Simulation summary

With r2SCAN, we obtain for monoclinic Ir2Ge5(100) surface (space group C2/c) an adsorption energy of whole H2O in r2SCAN of -0.21 eV.

Calculations on Co4Ir (space group I4/m) with r2SCAN yield a permittivity at 633 nm (ε1) of -6.1 and a permittivity at 633 nm (ε2) of 26.

Calculations on orthorhombic ErPtAl (space group Pnma) with r2SCAN yield an elastic constant (C44) of 72.2 GPa, an elastic constant (C55) of 21.6 GPa and an elastic constant (C66) of 41.2 GPa.

Calculations on orthorhombic In5N2PAs2(100) surface (space group Imm2) (5.9 Å thick film) with r2SCAN yield a calculated band gap of 0.71 eV.

With r2SCAN, we obtain for trigonal Sr2Cu4AlSi (space group P-3m1) a plasma frequency of 4.71 eV, a rms Fermi velocity of 7.02 ×10⁵ m/s, a resistivity times mean free path of 17.6 ×10⁻¹⁶ Ω m², a lowest plasma frequency of 2.29 eV, a highest plasma frequency of 5.53 eV and a resistivity times mean free path along best axis of 13.3 ×10⁻¹⁶ Ω m².

With r²SCAN+U, we obtain for monoclinic Na2NiMn2O6 (space group C2/m) an electron effective mass of 3.00 electron masses.

With r2SCAN, we obtain for hexagonal PdPtAl (space group P63/mmc) a states at Fermi level with spin-orbit coupling of 0.23 per eV per atom.

With r2SCAN, we obtain for tetragonal VWRhIr (space group I-4m2) an elastic constant (C11) of 415 GPa, an elastic constant (C12) of 286 GPa, an elastic constant (C13) of 213 GPa, an elastic constant (C33) of 522 GPa, an elastic constant (C44) of 178 GPa and an elastic constant (C66) of 234 GPa.